Calculated properties

crystal  space group  functional  M_tot [μB per formula unit]
KCuS2  Cmcm  r2SCANh  0.00
gamma-indium(II) selenide  R3m, No. 160  r2SCAN+rVV10  0.00